First-principles data

formula  symmetry  case  theory  remark  result
Mn2Fe7  P-3m1  -  r2SCAN meta-GGA  -  shear modulus 51 GPa
CuZnP2O7  C2  substitutional N on the O site (NO) (site 1 of 4), 1 in 28  HSE06 hybrid DFT  doubtful: it includes the strain energy of another functional's geometry  substitution energy 4.69 eV
Rb3TlNp2Te6  C2/m  -  r²SCAN+rVV10  -  formation energy -1.14 eV per atom
MgHf2CoNi2Sb3  Pnma  -  r2SCAN meta-GGA  -  net magnetic moment 0.00 μB per atom